DFT results

Calculations on the (011) surface of ZrSnF6 (P2/c) (ending in F over F and ZrF) with r2SCAN+rVV10 yield a surface energy of 0.49 J/m². With r2SCAN+rVV10 with HSE06 band edges, we obtain for monoclinic MgWO$_{4}$ (010) covered by cubic K$_{2}$O (110) a ΔE$_{v}$ (K$_{2}$O relative to MgWO$_{4}$) of 2.55 eV and a ΔE$_{c}$ (K$_{2}$O relative to MgWO$_{4}$) of 0.950 eV.